Br7 Tc1 Tl3 [Cm] by r2SCAN+rVV10 -> net magnetic moment μ 0.00 Bohr magnetons per atom
O6 Se1 Sn1 Zn1 [P312] by DFT (r2SCAN) (remark: without LO-TO splitting) -> top zone-centre optical mode 669 cm^-1
Al2 Mg2 Te5 [P-3m1] by r2SCAN+rVV10 -> me* (∥ ab) 0.27 m₀, c-axis electron effective mass 0.84 m₀
cryolite (Na₃AlF₆) by r2SCAN+D3 -> formation energy per atom -3.43 eV/atom; vs experiment: formation enthalpy = -3301.2 kJ/mol
Mg1 Ni2 Sb1 [Immm] by DFT (r2SCAN) -> density of states within about 0.4 eV of the Fermi energy 0.427 states/eV per atom, Γ-point frequency of the computational cell's topmost phonon branch 288.9 cm^-1
Br6 K2 Mn1 Sr1 [P2₁/c] by r2SCAN+U+rVV10 -> Mn–Br nearest-neighbor distance 2.69 Å, Sr–Br nearest-neighbor distance 3.00 Å, K–Br nearest-neighbor distance 3.25 Å
B1 C1 Rh6 Y2 [Fm-3m] by HISS -> calculated energy band gap 0.00 eV
Na2UTiS4 [P2/m] by DFT (r2SCAN) -> Ti–S nearest-neighbor distance 2.60 Å, U–S nearest-neighbor distance 2.70 Å, Na–S nearest-neighbor distance 2.81 Å
BaLaSn [I4/mmm] by DFT (r2SCAN) -> La NQCC (absolute value) 98.5 MHz, highest NQR transition frequency for La 20.9 MHz, Vzz at the Sn nucleus -4.67 ×10²¹ V/m², ηQ(Sn) 0.00
B1 Ga1 Nb4 [P4/mcc] by DFT (r2SCAN) -> mean atomic volume 15.4 A^3/atom
Al11 La1 Ni1 [C2/m] by DFT (r2SCAN) -> real part of the dielectric constant at a wavelength of 633 nm -26, ε″(633 nm) 28
RhSi in contact with InGaP₂(001) by DFT (r2SCAN) -> specific interface energy γi 1.17 J/m2
Ga1 La1 Pt2 Zn1 [I-4m2] by DFT (r2SCAN) -> shear modulus of elasticity 15.5 GPa, Young's modulus 44.5 GPa, Poisson's ratio σ 0.44, calculated density 11.2 g/cm3, bulk modulus B 120 GPa, universal anisotropy factor AU 3.7
Cu1 Y1 [Pm-3m] by PBE0 -> mean atomic volume 21.2 A^3/atom
B2 K2 O6 Zr1 [R-3m] by DFT (r2SCAN) -> net magnetic moment μ 0.00 Bohr magnetons per atom
Ba1 Ir1 Zn3 [Imma] by DFT (r2SCAN) -> Vzz at the Ba nucleus -2.29 ×10²¹ V/m², ηQ(Ba) 0.01, Ba NQCC (absolute value) 13.1 MHz, highest NQR transition frequency for Ba 6.54 MHz
Ba3AcInS6 [R-3c] by r2SCAN+rVV10 -> In NQCC (absolute value) 32.1 MHz, highest NQR transition frequency for In 5.35 MHz, Vzz at the Ac nucleus -35.8 ×10²¹ V/m², ηQ(Ac) 0.00, Vzz at the S nucleus 5.76 ×10²¹ V/m², ηQ(S) 0.29
monoclinic RbH₂PO₄ [P2₁/c] by DFT (r2SCAN) -> energy above the convex hull 9 meV/atom, atomisation energy per atom 4.47 eV/atom, calculated density 2.85 g/cm3; vs experiment: RbH2PO4 (tetragonal, I-42d): density = 2.8 g/cm³ (single crystal, 298 K)
TaMn2Pt9 [P4/mmm], (001) surface by DFT (r2SCAN) -> surface energy per unit area 2.11 J/m2
Au1 Dy1 Pb1 [F-43m] by hybrid DFT (HSE06) -> intrinsic carrier concentration at 300 K 4.6e+18 cm^-3, intrinsic carrier concentration at 600 K 2.8e+19 cm^-3, intrinsic carrier concentration at 900 K 6.5e+19 cm^-3
CuInTe2 [I-42d], (110) surface, ending in Te over CuIn by r2SCAN+rVV10 -> surface energy per unit area 0.47 J/m2
Fe2 Ga5 Y4 [P2/m] by DFT (r2SCAN) -> single-crystal elastic constant C44 48.7 GPa, single-crystal elastic constant C55 30.6 GPa, single-crystal elastic constant C66 44.3 GPa, single-crystal elastic constant C15 -11.0 GPa, single-crystal elastic constant C25 0.7 GPa, single-crystal elastic constant C35 -0.7 GPa
Cr2VS4 [C2/m], at 300 K by DFT (r2SCAN) -> cutoff frequency for 50% of the phonon heat transport 80 cm^-1, cutoff frequency for 90% of the phonon heat transport 164 cm^-1
Ca2 Mg1 Si3 Zn4 [P-4m2] by DFT (r2SCAN) -> volume-normalized absorption cross section of a small nanosphere in water (400–700 nm) 9.7 μm²/μm³, volume-normalized absorption cross section of a small nanosphere in water (700–1350 nm) 6.3 μm²/μm³
Mg₂SiO₄(100)/SiSe₂(100) by r2SCAN+rVV10 with HSE06 band edges -> valence-band edge of Mg₂SiO₄ above that of SiSe₂ -0.22 eV, conduction-band edge of Mg₂SiO₄ above that of SiSe₂ 3.91 eV
B1 Co1 Ni1 [Aem2], -1.5% biaxial strain in the (100) plane by DFT-PBEsol -> longest B–X distance (X = first-shell neighbor) 2.124 Å, ε⊥ (normal to the (100) plane) 1.354 %
ordered Mg₀.₁₂₅Zn₀.₈₇₅Se [F-43m] by hybrid DFT (HSE06) -> calculated energy band gap 2.42 eV
α-Mg₂V₂O₇ by DFT (r2SCAN) -> single-crystal elastic constant C44 63.7 GPa, single-crystal elastic constant C55 51.2 GPa, single-crystal elastic constant C66 57.4 GPa, single-crystal elastic constant C15 12.6 GPa, single-crystal elastic constant C25 8.5 GPa, single-crystal elastic constant C35 11.7 GPa
MgTaCo2 [P4/mmm] by DFT (r2SCAN) (remark: metallic, and in good metals electrons carry most of the heat) -> bulk/shear modulus ratio 1.44, longitudinal wave speed cL 4.92 km/s, vt 2.95 km/s, average sound speed v_avg 3.27 km/s, Debye temperature 398 K, minimal lattice thermal conductivity (k_min) 1.0 W/mK
Ca1 Ge2 O7 Zr1 [C2], positive charge carriers (holes) by r2SCAN + spin-orbit coupling -> S (600 K, doping 1e+18 cm⁻³) 784 uV/K, S (600 K, doping 1e+19 cm⁻³) 586 uV/K, S (600 K, doping 1e+20 cm⁻³) 388 uV/K, S (600 K, doping 1e+21 cm⁻³) 196 uV/K
Mg3 Nb1 Pd12 [P4/mmm] by DFT (r2SCAN) -> electronic density of states at the Fermi level N(EF) 0.85 per eV per atom
Rh₂Si in contact with InGaAs₂(110) by r2SCAN with HSE06 band edges (remark: this method failed a lab check: a barrier's change between two contacts on one III–V crystal; this method failed a lab check: a barrier's change between two nitrides or other such compounds on Si or Ge) -> φBn -0.203 eV, φBp 0.722 eV